compound	symmetry	method	result
Na<sub>2</sub>ScSbS<sub>4</sub>	P2/m, monoclinic	LDA	unit-cell volume (8 atoms) 162.7 Å³
Ba<sub>2</sub>AlTaO<sub>6</sub>	P4/mmm, tetragonal	MACE-MPA-0 (machine-learned potential)	unit-cell volume (Z = 1) 133.9 Å³
Fr<sub>2</sub>LuAgBr<sub>6</sub>	Fm-3m, cubic	r2SCAN+rVV10	unit-cell volume 1370 Å³; number of formula units Z 4
ZrCuSiP	P4/nmm	r2SCAN+rVV10	unit-cell volume 120.8 Å³; number of atoms in the cell 8
CdAl2Se4	Cccm	MACE-MPA-0 (machine-learned potential)	unit-cell volume (Z = 4) 700.0 Å³; volume per atom 25.00 Å³
Eu(IO3)2	C2/c	r2SCAN	unit-cell volume 595.1 Å³; number of formula units Z 4
InAl<sub>4</sub>Sb<sub>3</sub>As<sub>2</sub>	I-4m2, tetragonal	r2SCAN+D3(BJ)	unit-cell volume (20 atoms) 549.9 Å³
Na<sub>4</sub>Bi<sub>3</sub>MnS<sub>8</sub>	R-3m, rhombohedral	r2SCAN	unit-cell volume (hexagonal axes) 1089 Å³; number of atoms in the cell 48
Hf<sub>5</sub>C	R-3m, rhombohedral	rVV10	unit-cell volume (hexagonal axes, Z = 3) 355.9 Å³; volume per atom 19.77 Å³
SbAsO<sub>3</sub>	P2<sub>1</sub>/c, monoclinic	rVV10	unit-cell volume (Z = 4) 327.5 Å³
full-Heusler Ru<sub>2</sub>TiGe	-	BLYP	unit-cell volume (16 atoms) 234.9 Å³
ScB<sub>2</sub>C<sub>2</sub>	I4/mcm, tetragonal	PET-MAD-S 1.6 (machine-learned potential)	unit-cell volume (20 atoms) 182.4 Å³; volume per atom 9.119 Å³